Crystal & Space group & Theory & Result \\
\hline
MgCuGaTe3 & Cm & GGA-PBEsol & cell volume 346.8 Å³; number of formula units Z 2; volume per atom 28.90 Å³ \\
Y$_{3}$Pd$_{2}$Ga$_{4}$ & C2/m, no. 12 & r²SCAN & cell volume (Z = 2) 360.9 Å³ \\